DFT (PBE) gives BaPbZr2O6 (barium lead zirconium oxide) (Pmm2) a unit cell volume (10 atoms) of 151.2 Å³. PET-OMat-S (machine-learned potential) gives the W-Re compound WRe2 (Fmmm) a unit cell volume (12 atoms) of 185.9 Å³. PET-MAD-S 1.6 (machine-learned potential) predicts that VW2GeSi5 (Fmm2) has a cell volume V (36 atoms) of 480.5 Å³. DFT-LDA predicts that ZrTe2 (zirconium telluride) (P-3m1) has a unit cell volume (Z = 1) of 82.17 Å³ and a volume per atom of 27.39 Å³.